Computed values

tetragonal V$_{2}$Fe$_{4}$BeSi (112) (P4/mmm), ISPIN = 1 / DFT (r2SCAN) / work function 4.79 eV
tetragonal Y$_{2}$MnZnC (001) (P4/mmm), terminated by Y$_{2}$C over MnZn / DFT (r2SCAN) / work function 3.05 eV
hexagonal Mo$_{2}$Mn$_{3}$Si (21$\bar{3}$0) (P6$_{3}$/mmc) / DFT (r2SCAN) / work function 3.97 eV
monoclinic Ta$_{2}$VC$_{2}$ (010) (C2/m), terminated by Ta$_{2}$VC$_{2}$ over Ta$_{2}$VC$_{2}$ / DFT (r2SCAN) / work function 4.14 eV
trigonal HfTaNb (11$\bar{2}$0) (P3m1), t$_{film}$ = 7.0 Å / DFT-PBEsol / work function 4.72 eV
BaNi9P5 (P63/mmc), (10-10) surface, ending in half a plane of Ba over 2 Ni / DFT (r2SCAN) / work function 3.13 eV
monoclinic La$_{2}$RhGa (10$\bar{1}$) (P2$_{1}$/m), terminated by 2 La over Rh / DFT (r2SCAN) / work function 2.54 eV
14H-silicon carbide (10$\bar{1}$1), terminated by SiC (out of Si$_{3}$C$_{3}$) over Si, C (out of SiC), Si (out of SiC), C, Si$_{2}$C$_{2}$ (out of Si$_{3}$C$_{3}$), Si, SiC, C, Si, C, SiC$_{2}$ (out of Si$_{2}$C$_{2}$) and Si$_{3}$C$_{3}$ / DFT (r2SCAN) / work function 4.66 eV; vs experimental value: SiC (phase not stated): work function 3.5 eV (thermionic emission)
rhombohedral La$_{4}$AsTe$_{3}$ (10$\bar{1}$0) (R$\bar{3}$m), t$_{film}$ = 3.8 Å / hybrid DFT (HSE06) / work function 3.04 eV
orthorhombic Ta$_{3}$W (011) (Immm), terminated by half a layer of Ta over Ta and W / DFT (r2SCAN) / work function 3.91 eV
CaHf3N4 (P63/mmc), (10-12) surface / DFT (r2SCAN) / work function 2.90 eV
hexagonal ScMn$_{6}$Ge$_{6}$ (0001) (P6/mmm), terminated by half a layer of Ge over Ge / DFT (r2SCAN) / work function 5.02 eV
rhombohedral Hf$_{3}$NbAl$_{8}$ (10$\bar{1}$1) (R3m), terminated by half a layer of Al over Hf, 3 Al and Nb / DFT (r2SCAN) / work function 4.11 eV
hexagonal LaZnSn (10$\bar{1}$4) (P6$_{3}$/mmc), terminated by Zn over Sn, Sn, Zn and 4 La / DFT (r2SCAN) / work function 3.69 eV
orthorhombic La$_{2}$Pd$_{3}$Au$_{4}$ (101) (Fmmm) / DFT (r2SCAN) / work function 3.61 eV
SrPtIn (Pnma), (210) surface / DFT (r2SCAN) / work function 3.21 eV